We ran r²SCAN on Pd$_{3}$AgAu$_{2}$ (space group Cmmm) and found that its CIELAB lightness is 80, its CIE 1976 a* coordinate is 1, its color parameter b* is 5 and its C*$_{ab}$ is 5.
We ran r2SCAN+rVV10 on SrIrSb (space group C2/m) and found that its CIELAB lightness is 73, its CIE 1976 a* coordinate is 2, its color parameter b* is 4 and its C*$_{ab}$ is 5.
We ran r²SCAN on YRhIr (space group Imma) and found that its CIELAB lightness is 85, its CIE 1976 a* coordinate is 3, its color parameter b* is 1 and its C*$_{ab}$ is 3.
When La2Ir4GaSb3 (space group P-4m2) is calculated with r²SCAN, the CIELAB lightness is 71, the CIE 1976 a* coordinate is 0.00, the color parameter b* is -1 and the C*$_{ab}$ is 1.